Calculated properties

DFT-r2SCAN predicts that TlZnInCl6 (P312) has a frequency of the lowest Γ-point optical mode (negative values denote imaginary frequencies) of 40.23 cm^-1. HSE06 with spin–orbit coupling gives valence-band holes in Y2ZnO4 (C2/m) a Seebeck coefficient S at T = 600 K and doping concentration 1e+18 cm⁻³ of 686 μV K⁻¹, a Seebeck coefficient S at T = 600 K and doping concentration 1e+19 cm⁻³ of 488 μV K⁻¹, a Seebeck coefficient S at T = 600 K and doping concentration 1e+20 cm⁻³ of 293 μV K⁻¹ and a Seebeck coefficient S at T = 600 K and doping concentration 1e+21 cm⁻³ of 124 μV K⁻¹. r2SCAN+rVV10 predicts that C24H44Cu2O10 (P-1) has a V/N of 9.1 Å3/atom. r2SCAN+rVV10 gives a sheet of MgTeMoO6 (P21212) (2 layers) a cleaving energy of 0.53 J/m2. DFT-r2SCAN predicts that PdZn5 (Pmmn) has a bare Drude plasma energy of 8.22 eV, a minimum Drude plasma frequency over polarization directions of 7.79 eV, a lowest bulk plasmon energy of 12.57 eV, a localised surface plasmon Q factor (−ε1/ε2) for 633 nm light of 1.0, a solar absorptance of an opaque sample of 22 % and a luminous transmittance T_lum for a 10 nm thin film of 23 %. DFT-r2SCAN gives Ta2Mn2Ir2GaAl (P-4m2) a single-crystal elastic constant C11 of 438 GPa, a single-crystal elastic constant C12 of 149 GPa, a single-crystal elastic constant C13 of 174 GPa, a single-crystal elastic constant C33 of 414 GPa, a single-crystal elastic constant C44 of 145 GPa and a single-crystal elastic constant C66 of 120 GPa. DFT-r2SCAN predicts that Na3DyTm2S6 (C2/m) (remark: 4f levels left out) has a computed VBM–CBM gap of 2.71 eV. HSE06 with spin-orbit coupling where it matters, averaged at 300 K gives B1 PbS (carriers: both) an average hole effective mass (HSE06) of 0.10 m0. Experimentally, it has a hole mass of 0.1 m_e. DFT-r2SCAN gives AgAu4ZnAl2 (R-3m) an Ag 4d PDOS at EF (states/eV/Ag atom) of 0.046, an Au 5d PDOS at EF (states/eV/Au atom) of 0.063, a Zn 3d PDOS at EF (states/eV/Zn atom) of 0.006 and an Al 3p PDOS at EF (states/eV/Al atom) of 0.32. r2SCAN+U predicts that spinel CdCr2O4 (Fd-3m) has a B0 of 186 GPa. DFT-r2SCAN gives LaCuGeN (P4/nmm) a computed VBM–CBM gap of 0.00 eV. r2SCAN+rVV10 with HSE06 band edges predicts that Sn_In in Ag2In2Te3S (C2) (in the growth that favours it most) has a ΔHf (EF = E_VBM + Eg/2) of 0.46 eV. r2SCAN+rVV10 gives La2AgGaSe5 (Cmc2_1) a shear modulus of 27.3 GPa, a Young's modulus of 71.3 GPa, a negative ratio of transverse to axial strain of 0.31, a volumetric mass density of 6.34 g/cm3, a bulk modulus of 59.9 GPa and a universal anisotropy index A^U of 0.37. DFT-r2SCAN gives CsIrTeO6 (Imma) an average electron effective mass of 1.00 m0. DFT-r2SCAN predicts that Ba2NdNbO6 (C2/m) has an ε∞ of 4.50, a phonon contribution to the static permittivity of 42.1, a refractive index (RI) of 2.12, a birefringence of 0.019, a sub-bandgap reflectance of 0.129 and an αe of 20.4 Å³ per formula unit. DFT-r2SCAN gives Cu2MgCr4S8 (R-3m) a mean Bader effective charge QB of Cu of 0.49 e, a mean Bader effective charge QB of Mg of 1.70 e, a mean Bader effective charge QB of Cr of 1.41 e and a mean Bader effective charge QB of S of -1.04 e.